LaPdSi3 (space group P2/m); DFT-r2SCAN; energy above the ground-state hull: 64 meV per atom; crystal binding energy relative to isolated atoms: 5.07 eV atom⁻¹; DOS at the Fermi level: 0.26 per eV per atom; Sommerfeld parameter γ from the bare DOS at E_F: 3.10 mJ/(mol K²); density ρ: 5.65 g/cm3
PdPtS₂ (space group I4₁22); DFT-r2SCAN; average linear thermal expansion coefficient at room temperature: 4.310 10⁻⁶/K; thermodynamic Grüneisen parameter γ_th at room temperature: 0.792; heat capacity at room temperature under constant pressure: 87.36 J/(mol K); S(298.15 K): 111.76 J/(mol K)
Hf2MoCo6Al3 (space group P4/mmm), +1.2% biaxial strain in the (001) plane; PBEsol+DMFT; γ: 55.02 mJ/(mol K²)
Co2Sn3 (space group P63/mmc); DFT-r2SCAN; energy above the ground-state hull: 89 meV per atom; crystal binding energy relative to isolated atoms: 3.76 eV atom⁻¹; DOS at the Fermi level: 0.34 per eV per atom; Sommerfeld parameter γ from the bare DOS at E_F: 3.95 mJ/(mol K²); density ρ: 8.35 g/cm3; formation energy E_f calculated with spin–orbit coupling (SOC): 0.091 eV atom⁻¹
Na3HgF6 (space group R3); DFT-r2SCAN; energy above the ground-state hull: 49 meV per atom; crystal binding energy relative to isolated atoms: 3.17 eV atom⁻¹; DOS at the Fermi level: 0.87 per eV per atom; Sommerfeld parameter γ from the bare DOS at E_F: 20.6 mJ/(mol K²); density ρ: 4.47 g/cm3; formation energy E_f calculated with spin–orbit coupling (SOC): -2.280 eV atom⁻¹
Pd₈GeTe₂ (space group C2/m); DFT-r2SCAN; energy above the ground-state hull: 26 meV per atom; crystal binding energy relative to isolated atoms: 4.08 eV atom⁻¹; DOS at the Fermi level: 0.37 per eV per atom; Sommerfeld parameter γ from the bare DOS at E_F: 9.6 mJ/(mol K²); density ρ: 10.65 g/cm3; formation energy E_f calculated with spin–orbit coupling (SOC): -0.318 eV atom⁻¹
Sr₂Mg₃Ga₂ (space group C2/m); DFT-r2SCAN; energy above the ground-state hull: 52 meV per atom; crystal binding energy relative to isolated atoms: 2.34 eV atom⁻¹; DOS at the Fermi level: 0.50 per eV per atom; Sommerfeld parameter γ from the bare DOS at E_F: 8.26 mJ/(mol K²); density ρ: 3.39 g/cm3
CaAg₂F₈ (space group I422); DFT-r2SCAN; heat capacity at constant volume (50 K): 56 J/(mol K); heat capacity at constant volume (100 K): 124 J/(mol K); heat capacity at constant volume (200 K): 199 J/(mol K); heat capacity at constant volume (298 K): 232 J/(mol K); heat capacity at constant volume (600 K): 262 J/(mol K); heat capacity at constant volume (1000 K): 270 J/(mol K)
Rb₂AgSn₃S₈ (space group R3m); r2SCAN+rVV10; energy above the ground-state hull: 55 meV per atom; crystal binding energy relative to isolated atoms: 3.52 eV atom⁻¹; DOS at the Fermi level: 0.14 per eV per atom; Sommerfeld parameter γ from the bare DOS at E_F: 4.8 mJ/(mol K²); density ρ: 3.74 g/cm3; formation energy E_f calculated with spin–orbit coupling (SOC): -0.674 eV atom⁻¹
Hf₆NbIn₅ (space group Cmmm); DFT-r2SCAN; energy above the ground-state hull: 23 meV per atom; crystal binding energy relative to isolated atoms: 4.93 eV atom⁻¹; DOS at the Fermi level: 0.56 per eV per atom; Sommerfeld parameter γ from the bare DOS at E_F: 15.7 mJ/(mol K²); density ρ: 11.36 g/cm3; formation energy E_f calculated with spin–orbit coupling (SOC): -0.216 eV atom⁻¹
Sc₄CuGa₃ (space group Pmm2); DFT-r2SCAN; energy above the ground-state hull: 53 meV per atom; crystal binding energy relative to isolated atoms: 4.12 eV atom⁻¹; DOS at the Fermi level: 0.65 per eV per atom; Sommerfeld parameter γ from the bare DOS at E_F: 12.32 mJ/(mol K²); density ρ: 4.94 g/cm3
MoSSe (space group P2₁/m), on the lattice of ZrSSe; PBEsol+DMFT; γ: 9.825 mJ/(mol K²)
Ti₄WC₄N (space group R-3m); DFT-r2SCAN; energy above the ground-state hull: 51 meV per atom; crystal binding energy relative to isolated atoms: 7.19 eV atom⁻¹; DOS at the Fermi level: 0.33 per eV per atom; Sommerfeld parameter γ from the bare DOS at E_F: 7.7 mJ/(mol K²); density ρ: 7.24 g/cm3; formation energy E_f calculated with spin–orbit coupling (SOC): -0.992 eV atom⁻¹
SrCrO4 (space group P21/c); DFT-r2SCAN; heat capacity at constant volume (50 K): 27.6 J/(mol K); heat capacity at constant volume (100 K): 59.4 J/(mol K); heat capacity at constant volume (200 K): 92.4 J/(mol K); heat capacity at constant volume (298 K): 110.4 J/(mol K); heat capacity at constant volume (600 K): 135.0 J/(mol K); heat capacity at constant volume (1000 K): 144.0 J/(mol K)
KIrSe2 (space group R-3m), temperature: 300; self-consistent phonons (a learned potential corrected by r2SCAN+rVV10, on DFT's structure as the potential relaxed it when warm); SCPH phonon free energy at room temperature using a machine-learned potential corrected to r2SCAN: -24.6 meV per atom; SCPH phonon entropy S_ph(300 K) from an ML potential with an r²SCAN correction: 136.0 J/(mol K); minimum T with no imaginary phonon modes (SCPH + r²SCAN-corrected MLIP): 0.0 K; anharmonicity score at room temperature for classical nuclei from SCPH with an r²SCAN-corrected ML potential: 0.19
LaTh₃S₄ (space group Cmmm); DFT-r2SCAN; energy above the ground-state hull: 12 meV per atom; crystal binding energy relative to isolated atoms: 6.32 eV atom⁻¹; DOS at the Fermi level: 0.53 per eV per atom; Sommerfeld parameter γ from the bare DOS at E_F: 10.00 mJ/(mol K²); density ρ: 8.38 g/cm3; formation energy E_f calculated with spin–orbit coupling (SOC): -2.116 eV atom⁻¹
Ba3Pd4In4 (space group I-43m); DFT-r2SCAN; energy above the ground-state hull: 53 meV per atom; crystal binding energy relative to isolated atoms: 3.56 eV atom⁻¹; DOS at the Fermi level: 0.50 per eV per atom; Sommerfeld parameter γ from the bare DOS at E_F: 12.9 mJ/(mol K²); density ρ: 7.26 g/cm3
Ca₆RhPd (space group C2/m); r2SCAN+rVV10; energy above the ground-state hull: 68 meV per atom; crystal binding energy relative to isolated atoms: 3.22 eV atom⁻¹; DOS at the Fermi level: 0.55 per eV per atom; Sommerfeld parameter γ from the bare DOS at E_F: 10.32 mJ/(mol K²); density ρ: 2.77 g/cm3
Co₅CuTi₆ (space group Cmmm), -2% biaxial strain in the (100) plane; PBEsol+DMFT; γ: 47.58 mJ/(mol K²)
Ba₂RhAs (space group Amm2); r2SCAN+rVV10; energy above the ground-state hull: 73 meV per atom; crystal binding energy relative to isolated atoms: 4.17 eV atom⁻¹; DOS at the Fermi level: 0.17 per eV per atom; Sommerfeld parameter γ from the bare DOS at E_F: 1.56 mJ/(mol K²); density ρ: 6.30 g/cm3
Tb4Ni13C4 (space group Cmmm); DFT-r2SCAN; energy above the ground-state hull: 4 meV per atom; DOS at the Fermi level: 0.47 per eV per atom; Sommerfeld parameter γ from the bare DOS at E_F: 23.5 mJ/(mol K²); density ρ: 9.02 g/cm3
AgCo₄ (space group I4/m), +3% biaxial strain in the (001) plane, other dimensions held; PBEsol+DMFT; γ: 141.15 mJ/(mol K²)
Rh₂AgZn₃(010) slab (space group Cmmm), 6.3 Å film; PBEsol+DMFT; γ: 4.398 mJ/(mol K²)
Ta₃Sb(PO₄)₆ (space group R3); DFT-r2SCAN; vibrational entropy at 50 K: 58 J/(mol K); vibrational entropy at 100 K: 170 J/(mol K); vibrational entropy at 200 K: 398 J/(mol K); vibrational entropy at 298 K: 595 J/(mol K); vibrational entropy at 600 K: 1047 J/(mol K); vibrational entropy at 1000 K: 1438 J/(mol K)
PdSeS (space group C2/m); DFT-r2SCAN; energy above the ground-state hull: 49 meV per atom; crystal binding energy relative to isolated atoms: 3.48 eV atom⁻¹; DOS at the Fermi level: 0.04 per eV per atom; Sommerfeld parameter γ from the bare DOS at E_F: 0.30 mJ/(mol K²); density ρ: 5.86 g/cm3
Mg₄Pd₂Zn₃ (space group P-3m1); DFT-r2SCAN; energy above the ground-state hull: 79 meV per atom; crystal binding energy relative to isolated atoms: 2.53 eV atom⁻¹; DOS at the Fermi level: 0.27 per eV per atom; Sommerfeld parameter γ from the bare DOS at E_F: 5.85 mJ/(mol K²); density ρ: 5.77 g/cm3
CaNi₄Ge (space group Cmmm); DFT-r2SCAN; energy above the ground-state hull: 0.0 meV per atom; crystal binding energy relative to isolated atoms: 4.40 eV atom⁻¹; DOS at the Fermi level: 0.56 per eV per atom; Sommerfeld parameter γ from the bare DOS at E_F: 7.92 mJ/(mol K²); density ρ: 6.97 g/cm3
MgTiIrPt (space group I-4m2); PBEsol+DMFT; γ: 2.852 mJ/(mol K²)
MgH4S2I2 (space group Cmm2); r2SCAN+rVV10; heat capacity at constant volume (50 K): 65.7 J/(mol K); heat capacity at constant volume (100 K): 108.0 J/(mol K); heat capacity at constant volume (200 K): 144.9 J/(mol K); heat capacity at constant volume (298 K): 160.2 J/(mol K); heat capacity at constant volume (600 K): 181.8 J/(mol K); heat capacity at constant volume (1000 K): 198.0 J/(mol K)
YAg₃F₇ (space group Cm); DFT-r2SCAN; energy above the ground-state hull: 70 meV per atom; crystal binding energy relative to isolated atoms: 4.07 eV atom⁻¹; DOS at the Fermi level: 0.46 per eV per atom; Sommerfeld parameter γ from the bare DOS at E_F: 11.9 mJ/(mol K²); density ρ: 5.45 g/cm3
BaLa₂Ga₂As₄ (space group Pc); PET-MAD, harmonic, on a structure that the potential relaxed and DFT didn't; upper edge divided by lower edge of the lowest-frequency gap in the phonon spectrum computed with a machine-learning force field (1 without a gap): 1.08; MLIP zero-point energy E_ZPE: 23.7 meV per atom; S_vib (298 K, MLIP): 360.0 J/(mol K)
BiCu2RuO6 (space group C2/c); DFT-r2SCAN; energy above the ground-state hull: 119 meV per atom; crystal binding energy relative to isolated atoms: 4.25 eV atom⁻¹; DOS at the Fermi level: 0.07 per eV per atom; Sommerfeld parameter γ from the bare DOS at E_F: 1.6 mJ/(mol K²); density ρ: 6.96 g/cm3; formation energy E_f calculated with spin–orbit coupling (SOC): -0.867 eV atom⁻¹